Calculated properties

When tetragonal NiGaCrO4 [#91] is calculated with r²SCAN+U, the ΔE_hull is 0.0 meV per atom and the density is 5.74 g/cm³.
When hexagonal Gd3AgGeS7 [#173] is calculated with r2SCAN, the ΔE_hull is 0.0 meV per atom, the cohesive energy is 4.90 eV per atom and the density is 5.69 g/cm³.
When monoclinic CsRaTaS4 [#11] is calculated with r²SCAN+rVV10, the ΔE_hull is 1 meV per atom, the cohesive energy is 5.01 eV per atom, the density is 4.86 g/cm³ and the DFT+SOC formation energy is -1.706 eV per atom.
We ran r²SCAN+U on monoclinic Li6CoFe(CO3)2(PO4)2 [#6] and found that its ΔE_hull is 52 meV per atom and its density is 2.94 g/cm³.
We ran r²SCAN+rVV10 on rhombohedral RbNa2LaCl6 [#146] and found that its ΔE_hull is 66 meV per atom, its cohesive energy is 3.94 eV per atom and its density is 2.76 g/cm³.
When Ba2ScUS6 [P21/c] is calculated with r²SCAN+rVV10, the ΔE_hull is 0.0 meV per atom, the cohesive energy is 5.50 eV per atom, the density is 4.84 g/cm³ and the DFT+SOC formation energy is -2.200 eV per atom.
We ran r²SCAN+rVV10 on rhombohedral Tl3In3SnBr8 [#166] and found that its ΔE_hull is 83 meV per atom, its cohesive energy is 2.80 eV per atom, its density is 5.06 g/cm³ and its DFT+SOC formation energy is -0.741 eV per atom.
When orthorhombic ScAlTe3 [#40] is calculated with r²SCAN+rVV10, the ΔE_hull is 18 meV per atom, the cohesive energy is 4.06 eV per atom, the density is 4.52 g/cm³ and the DFT+SOC formation energy is -0.956 eV per atom.
We ran r²SCAN+rVV10 on monoclinic K2Ag2SrCl6 [#12] and found that its ΔE_hull is 85 meV per atom, its cohesive energy is 3.43 eV per atom and its density is 3.07 g/cm³.
When orthorhombic Th2O(PO4)2 [#64] is calculated with r2SCAN, the ΔE_hull is 9 meV per atom, the cohesive energy is 6.69 eV per atom, the density is 5.15 g/cm³ and the DFT+SOC formation energy is -3.285 eV per atom.
When triclinic C12H10Br4 [#2] is calculated with r²SCAN+rVV10, the ΔE_hull is 149 meV per atom, the cohesive energy is 4.69 eV per atom and the density is 2.49 g/cm³.
We ran r²SCAN+rVV10 on monoclinic Rb6HCl2F3 [#12] and found that its ΔE_hull is 33 meV per atom, its cohesive energy is 3.28 eV per atom and its density is 3.33 g/cm³.
When monoclinic SrInPaO5 [#15] is calculated with r2SCAN, the ΔE_hull is 138 meV per atom, the cohesive energy is 6.11 eV per atom, the density is 6.29 g/cm³ and the DFT+SOC formation energy is -3.032 eV per atom.
When tetragonal NaBiWMoO8 [#82] is calculated with r2SCAN, the ΔE_hull is 0.0 meV per atom, the cohesive energy is 5.41 eV per atom, the density is 6.70 g/cm³ and the DFT+SOC formation energy is -2.053 eV per atom.
We ran r²SCAN+U on AgNi2CoF8 [Cmmm] and found that its ΔE_hull is 36 meV per atom and its density is 5.00 g/cm³.
When monoclinic Cs2K4Cu2O5 [#5] is calculated with r²SCAN+U, the ΔE_hull is 24 meV per atom and the density is 3.90 g/cm³.
When monoclinic Na5AgBr6 [#12] is calculated with r²SCAN+rVV10, the ΔE_hull is 7 meV per atom, the cohesive energy is 3.04 eV per atom and the density is 3.85 g/cm³.
We ran r²SCAN+rVV10 on trigonal UH2I2 [#164] and found that its ΔE_hull is 22 meV per atom, its cohesive energy is 3.53 eV per atom, its density is 7.79 g/cm³ and its DFT+SOC formation energy is -0.802 eV per atom.
When cubic (NH4)2NaGaF6 [#225] is calculated with r2SCAN, the ΔE_hull is 0.0 meV per atom, the cohesive energy is 3.71 eV per atom and the density is 2.66 g/cm³.
When KHg5Br11 [C2/m] is calculated with r²SCAN+rVV10, the ΔE_hull is 6 meV per atom, the cohesive energy is 1.94 eV per atom, the density is 6.01 g/cm³ and the DFT+SOC formation energy is -0.706 eV per atom.
We ran r²SCAN+rVV10 on tetragonal (NH4)2ReI6 [#128] and found that its ΔE_hull is 8 meV per atom, its cohesive energy is 3.01 eV per atom, its density is 4.62 g/cm³ and its DFT+SOC formation energy is -0.353 eV per atom.
We ran r²SCAN+rVV10 on monoclinic Tl2CaBr8 [#12] and found that its ΔE_hull is 49 meV per atom, its cohesive energy is 2.70 eV per atom, its density is 4.77 g/cm³ and its DFT+SOC formation energy is -0.989 eV per atom.
When rhombohedral Li4Y3SbS8 [#166] is calculated with r2SCAN, the ΔE_hull is 14 meV per atom, the cohesive energy is 4.58 eV per atom, the density is 3.41 g/cm³ and the DFT+SOC formation energy is -1.772 eV per atom.
We ran r²SCAN+U on trigonal Na2V3O7 [#147] and found that its ΔE_hull is 13 meV per atom and its density is 3.18 g/cm³.
We ran r²SCAN+rVV10 on monoclinic ordered Rb0.5K0.5SbS2 [#5] and found that its ΔE_hull is 12 meV per atom, its cohesive energy is 3.31 eV per atom, its density is 3.41 g/cm³ and its DFT+SOC formation energy is -0.853 eV per atom.
When C36H26Cl2N2O8 [P-1] is calculated with r²SCAN+rVV10, the ΔE_hull is 237 meV per atom, the cohesive energy is 5.28 eV per atom and the density is 1.57 g/cm³.
When rhombohedral FrGeAt3 [#160] is calculated with r²SCAN+rVV10, the ΔE_hull is 0.0 meV per atom, the density is 6.74 g/cm³ and the DFT+SOC formation energy is -0.648 eV per atom.
We ran r2SCAN on trigonal DyTmCu2O4 [#164] (remark: 4f levels left out) and found that its ΔE_hull is 28 meV per atom and its density is 7.27 g/cm³.
When rhombohedral ordered Sn0.5Ge0.5Te [#160] is calculated with r²SCAN+rVV10, the ΔE_hull is 63 meV per atom, the cohesive energy is 3.25 eV per atom, the density is 5.94 g/cm³ and the DFT+SOC formation energy is -0.105 eV per atom.
We ran r²SCAN+U on Ca5Co2Sc2O12 [C2] and found that its ΔE_hull is 71 meV per atom and its density is 3.90 g/cm³.
When orthorhombic CaO2 [#63] is calculated with r2SCAN, the ΔE_hull is 68 meV per atom, the cohesive energy is 4.68 eV per atom and the density is 2.85 g/cm³. As measured, CaO2 (I4/mmm) has a density of 3.23 g/cm³.
We ran r2SCAN on cubic SrCd3Ti4O12 [#204] and found that its ΔE_hull is 15 meV per atom, its cohesive energy is 5.65 eV per atom and its density is 5.98 g/cm³.